At the r²SCAN with HSE06 band edges level, Cu on Mg's site in Mg3N2 (Ia-3) (in the growth that favours it most) (remark: further charges may be stable) shows a formation energy with Fermi level at valence band top (charge 0) of 2.37 eV and a formation energy with Fermi level at valence band top (charge -1) of 4.00 eV.
At the r2SCAN meta-GGA level, orthorhombic PtNi2Hf5 (No. 72) shows a field gradient Vzz (Ni) of 6.04 ×10²¹ V/m², a field gradient's asymmetry (Ni) of 0.43, a quadrupole coupling size (Ni) of 23.7 MHz and a highest NQR line (Ni) of 12.2 MHz.
According to r²SCAN+rVV10, a-Si0.7Ge0.3Ox (remark: a learned potential made the glass; the cells have voids) has a density of 2.72 g/cm³.
At the HSE06 hybrid DFT level, tetragonal NiRuSc2 (No. 123) (remark: doubtful) shows a mean Fermi velocity of 5.201 10⁵ m/s.
At the r²SCAN with spin–orbit coupling level, holes in TlBF4 (Pnma) shows a Seebeck coefficient at 600 K (doping 1e+18 per cm³) of 806 μV/K, a Seebeck coefficient at 600 K (doping 1e+19 per cm³) of 608 μV/K, a Seebeck coefficient at 600 K (doping 1e+20 per cm³) of 411 μV/K and a Seebeck coefficient at 600 K (doping 1e+21 per cm³) of 222 μV/K.
According to r²SCAN shifted to the HSE06 gap, tetragonal SnMgCu2Se4 (No. 121) has a computed onset above band gap of 0.02 eV, an onset of direct absorption at 10 per μm of 1.85 eV, a direct absorption at 589 nm of 22 per μm and an efficiency of an ideal solar cell 0.5 μm thick by direct absorption of 30.3 %.
According to HSE06 with spin–orbit coupling, monoclinic HgAg2GeS4 (No. 7) has a undoped carriers of each sign (900 K) of 2.9e+15 per cm³.
At the HSE06 hybrid DFT level, the (11-20) facet of rhombohedral Sr2Ba5 (No. 166) (6.8 Å thick film) shows a computed band gap of 0.00 eV.